DFT results

C6H4AgN3O3 (P-1) by r²SCAN+rVV10 -> average Ag Bader charge 0.69 e, average C Bader charge 0.94 e, average O Bader charge -1.23 e, average N Bader charge -1.29 e, average H Bader charge 0.31 e
RbAc2US6 (rubidium actinium uranium sulfide) (R3) by r²SCAN+rVV10 -> net magnetization 0.10 μB/atom
intermetallic MgAl5 (Amm2) by r2SCAN -> average Mg Bader charge 1.51 e, average Al Bader charge -0.30 e
Hf3TiO8 (hafnium titanium oxide) (P-1), (-112) surface, outermost layer 2 O, subsurface 3 O, from the bulk band edges by HSE06 -> surface IP 7.93 eV
Nb2W2S5Se3 (P1) by PBEsol+DMFT -> largest long-lived d-shell local moment in the paramagnetic state 0.227 Bohr magnetons, largest instantaneous d-shell magnetic moment 1.693 Bohr magnetons
Cu2HgGeTeSe3 (Cm) by r²SCAN+rVV10 -> average phonon frequency of the Cu atoms 122 cm-1, average phonon frequency of the Hg atoms 59 cm-1, average phonon frequency of the Ge atoms 185 cm-1, average phonon frequency of the Te atoms 121 cm-1, average phonon frequency of the Se atoms 153 cm-1
PdB (palladium boride) (Cmcm) by HSE06 -> minimum optical phonon frequency ω_min at the Γ point (imaginary modes negative) 166.5 cm-1
La6CoCl11 (lanthanum cobalt chloride) (P42/n) by r²SCAN+rVV10 -> distance to the convex hull 17 meV/atom, energy of cohesion 4.89 eV atom⁻¹, crystal density 4.61 g/cm3
CrPS (P213) by r2SCAN -> Curie temperature (Tc) 573 K, T_ord (mean field) 730 K, Curie-Weiss temperature θCW 730 K, magnon band width 173 meV, spin-wave exchange stiffness D 358 meV Å², A_exch 8.8 pJ/m
AlRhH6 (R-3m) by PBEsol (remark: without LO-TO splitting) -> ω_max(Γ) 1972 cm-1
La2TiPt3Ga4 (P-4m2) by r2SCAN -> Ti quadrupolar coupling magnitude 2.20 MHz, highest nuclear quadrupole resonance frequency of titanium 0.471 MHz
C8H14O4 (P1) by r²SCAN+rVV10 -> minimum hydrogen–oxygen bond distance d_min 0.98 Å, minimum carbon–hydrogen bond distance d_min 1.09 Å, minimum carbon–oxygen bond distance d_min 1.23 Å